| Compound | Space group | Case | Functional | Remark | Formation energy ΔEf with the Fermi level at the center of the bandgap [eV] |
|---|---|---|---|---|---|
| BaPdTe | I41md | O on Te's site, in the growth that favours it most | r2SCAN+rVV10 with HSE06 band edges | - | 2.90 |
| Al₂O₄Sr | P2₁ | Li substitutional on Sr, lattice site 2a (0.2 0 0.03), growth environment most favourable for its incorporation | r2SCAN with HSE06 band edges | further charges may be stable | 1.10 |
| Sn2P2Se6 | P21/c | F on Se's site, site 4e at 0.1 0.19 0.94, in the growth that favours it most | r2SCAN+rVV10 with HSE06 band edges | further charges may be stable | 0.80 |
| CaO₂ | C2/c | N substitutional on O, Δμ from equilibrium with the host's decomposition products | r2SCAN with HSE06 band edges | - | 3.58 |
| Be₂S₃Zn | Fdd2 | F substitutional on S, 16b (0.02 0.42 0.62), allowed μi giving the lowest defect E_form | r2SCAN with HSE06 band edges | - | 1.72 |
| ordered GaAs₀.₇₅P₀.₂₅ | P-43m | P vacancy, growth conditions most conducive to defect formation | r2SCAN with HSE06 band edges | further charges may be stable | 2.83 |
| BaNiO₂ | Cmcm | interstitial H atom, growth conditions most conducive to defect formation | r2SCAN with HSE06 band edges | further charges may be stable | 1.35 |
| MgZnSeS | P3m1 | Li on Mg's site, in the growth that favours it most | r2SCAN with HSE06 band edges | further charges may be stable | 0.18 |
| BrF₃RbSb | P-1 | F vacancy, 2i site at (0.22, 0.26, 0.7), under the growth conditions most favorable for the defect | r2SCAN with HSE06 band edges | - | 1.04 |
| Cd2(SO4)(OH)2 | C2/c | O vacancy, site 8f at 0.18 0.13 0.8, in the growth that favours it most | r2SCAN with HSE06 band edges | further charges may be stable | 1.62 |
| BaCuTe₃Y | Cmcm | Ba on the Y site, growth conditions most conducive to defect formation | r2SCAN+rVV10 with HSE06 band edges | - | 0.87 |
| ordered Cd₀.₅Zn₀.₅Se | P-4m2 | N substitutional on Se, growth conditions most conducive to defect formation | r2SCAN+rVV10 with HSE06 band edges | further charges may be stable | 2.37 |
| KCu2NbSe4 | Ama2 | K vacancy, in the growth that favours it most | r2SCAN+rVV10 with HSE06 band edges | - | 0.26 |
| SrCuSbOSe2 | P21/m | Sb vacancy, in the growth that favours it most | r2SCAN with HSE06 band edges | further charges may be stable | 1.54 |
| ordered Mg₀.₂₅Hg₀.₇₅Se | P-43m | Mg vacancy, growth conditions most conducive to defect formation | r2SCAN+rVV10 with HSE06 band edges | further charges may be stable | 1.38 |
| As₅Co₅Ta₄ | I-4 | P substitutional on As, Wyckoff site 8g, x = 0.09, y = 0.21, z = 0.75, growth conditions minimizing the defect's E_form | r2SCAN with HSE06 band edges | - | 0.58 |